Calculated properties

Fe2Ni7 (P-62m); PET-OMat-S (machine-learned potential); conventional cell volume (9 atoms): 99.66 Å³
VS₃ (P-1); rVV10; conventional cell volume: 146.3 Å³; number of atoms in the cell: 8
In2N (P42/nmc); r2SCAN; conventional cell volume: 113.5 Å³; number of formula units Z: 2; volume per atom: 18.91 Å³
pyrite-type MgO₂; LAK; conventional cell volume (Z = 4): 113.4 Å³; volume per atom: 9.446 Å³
AgGaSe₂ (Pmn2₁); PBEsol; conventional cell volume (Z = 2): 197.1 Å³
AgCo₂O₄ (Pbcm); r²SCAN+U; conventional cell volume: 335.4 Å³; number of formula units Z: 4; volume per atom: 11.98 Å³
Ca₂Fe₃O₇ (C2/m); r²SCAN+U; conventional cell volume (Z = 2): 256.8 Å³; volume per atom: 10.70 Å³
FeAl₅ (P-62m); SCAN+rVV10 (remark: doubtful); conventional cell volume (6 atoms): 84.54 Å³; volume per atom: 14.09 Å³